{"formula": "orthorhombic CaMg3Ni", "sg": "Cmmm, #65", "xc": "r²SCAN", "ωp [eV]": 4.80, "rms electron group velocity at EF [×10⁵ m/s]": 5.93, "ρλ [×10⁻¹⁶ Ω m²]": 13.4, "lowest plasma frequency ωp [eV]": 4.38, "plasma frequency along the direction where it is highest [eV]": 5.06, "product of resistivity and electron mean free path along the most favourable axis [×10⁻¹⁶ Ω m²]": 12.4}
{"formula": "Ir3Te4Se2", "sg": "C2/m", "xc": "r²SCAN", "CIE L*": 73, "a*": 2, "yellowness (b*)": -4, "colour coordinate C* (CIELAB)": 4}
{"formula": "orthorhombic MgNiFeO(PO4)2", "sg": "Pnma, #62", "xc": "r2SCAN+U", "mean Mg Bader volume [Å3]": 5.5, "mean Ni Bader volume [Å3]": 8.2, "mean Fe Bader volume [Å3]": 7.4, "mean P Bader volume [Å3]": 2.7, "mean O Bader volume [Å3]": 14.2}
{"formula": "rhombohedral NaTlS2", "sg": "R-3m, #166", "case": "T/K = 300", "xc": "r²SCAN", "cubic force at classical thermal amplitudes (% of harmonic)": 26, "percentage contribution of four-phonon processes to the scattering of heat-carrying phonons": 10, "off-diagonal contribution to lattice thermal conductivity in percent": 17}